[GGA-PBEsol] Sc2N3 [P-3m1]: density = 3.865 g cm⁻³, nearest-neighbor distance averaged over all atoms = 2.146 angstrom, mean distance d_avg of the 7 nearest atoms from the Sc site = 2.240 angstrom